First-principles data

Formula; Symmetry; System; Method; Result
CaYMg17; R3m; -; DFT-r2SCAN; states at the Fermi level 0.42 per eV per atom
TiVO3; R-3; -; r2SCAN+U; "electrons per atom (filled shells, Ti 3d) 2.0; band centre from the valence band top (filled shells, Ti 3d) -5.58 eV; electrons per atom (filled shells, V 3d) 3.4; band centre from the valence band top (filled shells, V 3d) -1.43 eV; electrons per atom (filled shells, O 2p) 5.0; band centre from the valence band top (filled shells, O 2p) -5.27 eV"
wurtzite CdSe; -; conduction electrons; HSE06 with spin–orbit coupling; "highest power factor over relaxation time (300 K) 1.3 ×10¹⁰ W/(m K² s); highest power factor over relaxation time (600 K) 3.7 ×10¹⁰ W/(m K² s); highest power factor over relaxation time (900 K) 6.6 ×10¹⁰ W/(m K² s)"
Y3WB7; Cmcm; -; HSE06 with spin–orbit coupling; "undoped Seebeck coefficient (300 K) -28 μV/K; undoped Seebeck coefficient (600 K) -15 μV/K; undoped Seebeck coefficient (900 K) -11 μV/K"